First-principles data

Q: What does DFT-r2SCAN give for Bi4As2Se3 (P-3m1)?
A: The volume of the conventional unit cell (9 atoms) is 267.3 Å³.

Q: What does DFT-PBE give for NbLiO2 (P-3m1)?
A: The cell volume (Z = 4) is 176.4 Å³.

Task: estimate the r2SCAN+rVV10 result for C12H9Br3N2Zn (P-1).
Answer: unit cell volume 682.0 Å³, number of formula units Z 2 and volume per atom 12.63 Å³

Task: estimate the EAM (force field) result for AgCo (P4/mmm).
Answer: conventional cell volume (2 atoms) 28.59 Å³

Task: estimate the DFT-PBEsol result for CuLi2KO2 (I4mm).
Answer: unit-cell volume (12 atoms) 155.5 Å³

Task: estimate the r2SCAN+rVV10 result for CoCO3 (R-3c).
Answer: volume of the unit cell (hexagonal axes, Z = 6) 274.2 Å³ and volume per atom 9.140 Å³

Task: estimate the DFT-PBE result for KAsF6 (Fm-3m).
Answer: volume of the conventional unit cell (32 atoms) 706.9 Å³

Task: estimate the GFN1-xTB (tight binding) result for WNbSe4 (P-3m1).
Answer: volume of the unit cell 219.6 Å³ and number of formula units Z 2

Q: What does DFT-r2SCAN give for AlScIn2O6 (P-6m2)?
A: The cell volume V is 118.6 Å³ and the number of atoms in the cell is 10.

Task: estimate the DFT-r2SCAN result for Ga3Re2Ge3 (Cmmm).
Answer: volume of the unit cell (Z = 4) 584.3 Å³

Q: What does DFT-PBEsol give for Al2Ir (Fm-3m)?
A: The unit-cell volume is 200.5 Å³, the number of atoms in the cell is 12 and the volume per atom is 16.70 Å³.

Task: estimate the PET-OMat-S (machine-learned potential) result for Ga4AlP5 (Imm2).
Answer: unit cell volume 417.4 Å³ and number of atoms in the cell 20